Computed values

Compound	Space group	Case	Theory	Result
RbAg3Se2	C2/m	(100) surface, 15.0 Å film	SCAN+rVV10	surface electron affinity 3.8 eV
La₂RhS	No. 63	-	r²SCAN+rVV10	intraband plasma frequency 3.53 eV; root-mean-square Fermi velocity 4.55 ×10⁵ m/s; electrical resistivity times electron MFP 19.5 ×10⁻¹⁶ Ω m²; smallest intraband plasma frequency 1.21 eV; largest principal plasma frequency 4.35 eV; ρλ along the most favorable axis 13.4 ×10⁻¹⁶ Ω m²
Ga₂Ni₂ScY	No. 164	-	r²SCAN	imaginary part of the interband dielectric function at 3 eV 11; imaginary part of the interband dielectric function at 5 eV 8.1
Cu₂NiSn₂	No. 187	lattice parameters set to PdCu₂Sn₂ values	PET-OMat-S (machine-learned potential)	lowest Γ-point phonon frequency excluding acoustic modes (imaginary reported as negative) 69.33 cm^-1
CeIn₃S₆	No. 11	-	r²SCAN	closest In–S contact distance 2.54 Å; closest Ce–S contact distance 2.84 Å
InBiTa2O8	P-1	+1.6% biaxial strain in the (001) plane	HSE	calculated minimum direct band gap 4.412 eV; strain energy per atom 4.917 meV/atom; average in-plane normal stress (+ tensile, − compressive) 3.715 GPa
Al₂Ga₈Zn	No. 12	-	r²SCAN	Zn 3d PDOS per atom integrated over occupied states 9.9; band center ε_3d − E_F of occupied Zn states -7.96 eV; Ga 4s PDOS per atom integrated over occupied states 1.2; band center ε_4s − E_F of occupied Ga states -5.66 eV; Ga 4p PDOS per atom integrated over occupied states 2.0; band center ε_4p − E_F of occupied Ga states -4.13 eV
Mg3LaZr2	P4/mmm	-	r²SCAN	calculated energy gap 0.0 eV